DFT results

Compound; Space group; System; Theory; Remark; Result
magnesium niobate; #12; mobile holes (h⁺); HSE06 + SOC; -; "Seebeck coefficient at 600 K (doping 1e+18 per cm³) 825 μV/K; Seebeck coefficient at 600 K (doping 1e+19 per cm³) 626 μV/K; Seebeck coefficient at 600 K (doping 1e+20 per cm³) 428 μV/K; Seebeck coefficient at 600 K (doping 1e+21 per cm³) 234 μV/K"
potassium arsenite; #57; mobile holes (h⁺); HSE06 + SOC; The holes are so heavy that they may hop rather than move in bands, which the calculation assumes; "Seebeck coefficient at 600 K (doping 1e+18 per cm³) 836 μV/K; Seebeck coefficient at 600 K (doping 1e+19 per cm³) 637 μV/K; Seebeck coefficient at 600 K (doping 1e+20 per cm³) 439 μV/K; Seebeck coefficient at 600 K (doping 1e+21 per cm³) 242 μV/K"
BeGeAsP; #9; electron carriers; HSE06 + SOC; -; "Seebeck coefficient at 600 K (doping 1e+18 per cm³) -536 μV/K; Seebeck coefficient at 600 K (doping 1e+19 per cm³) -341 μV/K; Seebeck coefficient at 600 K (doping 1e+20 per cm³) -170 μV/K; Seebeck coefficient at 600 K (doping 1e+21 per cm³) -74 μV/K"
SrCaMgF6; #163; mobile holes (h⁺); r²SCAN + SOC; The holes are so heavy that they may hop rather than move in bands, which the calculation assumes; "Seebeck coefficient at 600 K (doping 1e+18 per cm³) 902 μV/K; Seebeck coefficient at 600 K (doping 1e+19 per cm³) 704 μV/K; Seebeck coefficient at 600 K (doping 1e+20 per cm³) 505 μV/K; Seebeck coefficient at 600 K (doping 1e+21 per cm³) 306 μV/K"
niobium dioxyfluoride; #46; electron carriers; r²SCAN + SOC; -; "Seebeck coefficient at 600 K (doping 1e+18 per cm³) -663 μV/K; Seebeck coefficient at 600 K (doping 1e+19 per cm³) -464 μV/K; Seebeck coefficient at 600 K (doping 1e+20 per cm³) -266 μV/K; Seebeck coefficient at 600 K (doping 1e+21 per cm³) -81 μV/K"
PbBAsO5; #144; mobile holes (h⁺); HSE06 + SOC; -; "Seebeck coefficient at 600 K (doping 1e+18 per cm³) 745 μV/K; Seebeck coefficient at 600 K (doping 1e+19 per cm³) 547 μV/K; Seebeck coefficient at 600 K (doping 1e+20 per cm³) 348 μV/K; Seebeck coefficient at 600 K (doping 1e+21 per cm³) 152 μV/K"
BaCa2(AsO4)2; #148; mobile holes (h⁺); r²SCAN + SOC; The holes are so heavy that they may hop rather than move in bands, which the calculation assumes; "Seebeck coefficient at 600 K (doping 1e+18 per cm³) 867 μV/K; Seebeck coefficient at 600 K (doping 1e+19 per cm³) 668 μV/K; Seebeck coefficient at 600 K (doping 1e+20 per cm³) 470 μV/K; Seebeck coefficient at 600 K (doping 1e+21 per cm³) 272 μV/K"
Ba3Sb2O6; #2; mobile holes (h⁺); r²SCAN + SOC; The holes are so heavy that they may hop rather than move in bands, which the calculation assumes; "Seebeck coefficient at 600 K (doping 1e+18 per cm³) 696 μV/K; Seebeck coefficient at 600 K (doping 1e+19 per cm³) 497 μV/K; Seebeck coefficient at 600 K (doping 1e+20 per cm³) 297 μV/K; Seebeck coefficient at 600 K (doping 1e+21 per cm³) 79 μV/K"
BiMg2AlO6; #146; electron carriers; HSE06 + SOC; -; "Seebeck coefficient at 600 K (doping 1e+18 per cm³) -482 μV/K; Seebeck coefficient at 600 K (doping 1e+19 per cm³) -287 μV/K; Seebeck coefficient at 600 K (doping 1e+20 per cm³) -118 μV/K"
Cd5TeS4; #160; electron carriers; r²SCAN + SOC; The undoped crystal's own electrons and holes change the coefficient by 10 μV/K or more up to 10¹⁸ per cm³ at 300 K, up to 10¹⁹ at 600 K and up to 10¹⁹ at 900 K, and the second set's often at heavier doping and lower temperature too. Those values hang on the gap, and on giving electrons and holes the same relaxation time. r2SCAN can close a real gap. HSE06 gives these bands a gap of 0.31 eV; "Seebeck coefficient at 600 K (doping 1e+18 per cm³) -54 μV/K; Seebeck coefficient at 600 K (doping 1e+19 per cm³) -97 μV/K; Seebeck coefficient at 600 K (doping 1e+20 per cm³) -52 μV/K"
Li6Nb2O7; #2; electron carriers; r²SCAN + SOC; The undoped crystal's own electrons and holes change the coefficient by 10 μV/K or more up to 10¹⁹ per cm³ at 600 K and up to 10²⁰ at 900 K, and the second set's often at heavier doping and lower temperature too. Those values, of which some even have their sign reversed, hang on the gap, and on giving electrons and holes the same relaxation time. r2SCAN usually makes a gap too narrow. HSE06 gives these bands a gap of 1.28 eV; "Seebeck coefficient at 600 K (doping 1e+18 per cm³) -16 μV/K; Seebeck coefficient at 600 K (doping 1e+19 per cm³) -299 μV/K; Seebeck coefficient at 600 K (doping 1e+20 per cm³) -214 μV/K; Seebeck coefficient at 600 K (doping 1e+21 per cm³) -88 μV/K"
K2TiF6; P-3m1; electrons; HSE06 + SOC; The electrons are so heavy that they may hop rather than move in bands, which the calculation assumes; "Seebeck coefficient at 600 K (doping 1e+18 per cm³) -915 μV/K; Seebeck coefficient at 600 K (doping 1e+19 per cm³) -717 μV/K; Seebeck coefficient at 600 K (doping 1e+20 per cm³) -518 μV/K; Seebeck coefficient at 600 K (doping 1e+21 per cm³) -319 μV/K"
CsCl-type TiBe; -; electron carriers; HSE06 + SOC; -; "Seebeck coefficient at 600 K (doping 1e+18 per cm³) 38 μV/K; Seebeck coefficient at 600 K (doping 1e+19 per cm³) 38 μV/K; Seebeck coefficient at 600 K (doping 1e+20 per cm³) 37 μV/K; Seebeck coefficient at 600 K (doping 1e+21 per cm³) 16 μV/K"
monoclinic scandium oxyfluoride; #14; mobile holes (h⁺); HSE06 + SOC; -; "Seebeck coefficient at 600 K (doping 1e+18 per cm³) 825 μV/K; Seebeck coefficient at 600 K (doping 1e+19 per cm³) 626 μV/K; Seebeck coefficient at 600 K (doping 1e+20 per cm³) 428 μV/K; Seebeck coefficient at 600 K (doping 1e+21 per cm³) 234 μV/K"
Zn2PN3; #36; electron carriers; HSE06 + SOC; -; "Seebeck coefficient at 600 K (doping 1e+18 per cm³) -446 μV/K; Seebeck coefficient at 600 K (doping 1e+19 per cm³) -253 μV/K; Seebeck coefficient at 600 K (doping 1e+20 per cm³) -93 μV/K"
L12 ZrPt3; -; electron carriers; r²SCAN + SOC; The undoped crystal's own electrons and holes change the coefficient by 10 μV/K or more up to 10²¹ per cm³ at 300 K, up to 10²¹ at 600 K and up to 10²¹ at 900 K, and the second set's often at heavier doping and lower temperature too. Those values hang on the overlap, and on giving electrons and holes the same relaxation time. HSE06 gives these bands no gap; "Seebeck coefficient at 600 K (doping 1e+18 per cm³) -20 μV/K; Seebeck coefficient at 600 K (doping 1e+19 per cm³) -20 μV/K; Seebeck coefficient at 600 K (doping 1e+20 per cm³) -22 μV/K; Seebeck coefficient at 600 K (doping 1e+21 per cm³) -32 μV/K"
AsTeSe; C2/m; holes; HSE06 + SOC; -; "Seebeck coefficient at 600 K (doping 1e+18 per cm³) 430 μV/K; Seebeck coefficient at 600 K (doping 1e+19 per cm³) 290 μV/K; Seebeck coefficient at 600 K (doping 1e+20 per cm³) 181 μV/K; Seebeck coefficient at 600 K (doping 1e+21 per cm³) 53 μV/K"
B2 TiRu; -; mobile holes (h⁺); r²SCAN + SOC; The undoped crystal's own electrons and holes change the coefficient by 10 μV/K or more up to 10²¹ per cm³ at 300 K, up to 10²¹ at 600 K and up to 10²¹ at 900 K, and the second set's often at heavier doping and lower temperature too. Those values hang on the overlap, and on giving electrons and holes the same relaxation time. HSE06 gives these bands no gap; "Seebeck coefficient at 600 K (doping 1e+18 per cm³) 7 μV/K; Seebeck coefficient at 600 K (doping 1e+19 per cm³) 7 μV/K; Seebeck coefficient at 600 K (doping 1e+20 per cm³) 7 μV/K; Seebeck coefficient at 600 K (doping 1e+21 per cm³) 7 μV/K"
CuI; P-3m1; holes; HSE06 + SOC; -; "Seebeck coefficient at 600 K (doping 1e+18 per cm³) 558 μV/K; Seebeck coefficient at 600 K (doping 1e+19 per cm³) 362 μV/K; Seebeck coefficient at 600 K (doping 1e+20 per cm³) 184 μV/K; Seebeck coefficient at 600 K (doping 1e+21 per cm³) 81 μV/K"
hexagonal Rb3Bi; P63/mmc; electrons; HSE06 + SOC; -; "Seebeck coefficient at 600 K (doping 1e+18 per cm³) -66 μV/K; Seebeck coefficient at 600 K (doping 1e+19 per cm³) -68 μV/K"
zinc orthotitanate; #74; electron carriers; r²SCAN + SOC; -; "Seebeck coefficient at 600 K (doping 1e+18 per cm³) -618 μV/K; Seebeck coefficient at 600 K (doping 1e+19 per cm³) -421 μV/K; Seebeck coefficient at 600 K (doping 1e+20 per cm³) -234 μV/K; Seebeck coefficient at 600 K (doping 1e+21 per cm³) -100 μV/K"
Zn2Sn2AsP3; C2; electrons; HSE06 + SOC; -; "Seebeck coefficient at 600 K (doping 1e+18 per cm³) -315 μV/K; Seebeck coefficient at 600 K (doping 1e+19 per cm³) -171 μV/K; Seebeck coefficient at 600 K (doping 1e+20 per cm³) -154 μV/K"
CaBiO3; R3; holes; HSE06 + SOC; The holes are so heavy that they may hop rather than move in bands, which the calculation assumes; "Seebeck coefficient at 600 K (doping 1e+18 per cm³) 831 μV/K; Seebeck coefficient at 600 K (doping 1e+19 per cm³) 633 μV/K; Seebeck coefficient at 600 K (doping 1e+20 per cm³) 434 μV/K; Seebeck coefficient at 600 K (doping 1e+21 per cm³) 235 μV/K"
HgGeSe; #12; mobile holes (h⁺); HSE06 + SOC; -; "Seebeck coefficient at 600 K (doping 1e+18 per cm³) -29 μV/K; Seebeck coefficient at 600 K (doping 1e+19 per cm³) -29 μV/K; Seebeck coefficient at 600 K (doping 1e+20 per cm³) -25 μV/K; Seebeck coefficient at 600 K (doping 1e+21 per cm³) 14 μV/K"